Calculated properties

Within r2SCAN+U, zircon-type PrCrO4 is found to have a highest spin magnetic moment μ_spin in any atom-centred sphere with 4f moments left out of 0.75 μ_B.

TmFeO3 (P63cm) was studied in r2SCAN+U, where its highest spin magnetic moment μ_spin in any atom-centred sphere with 4f moments left out equals 3.86 μ_B.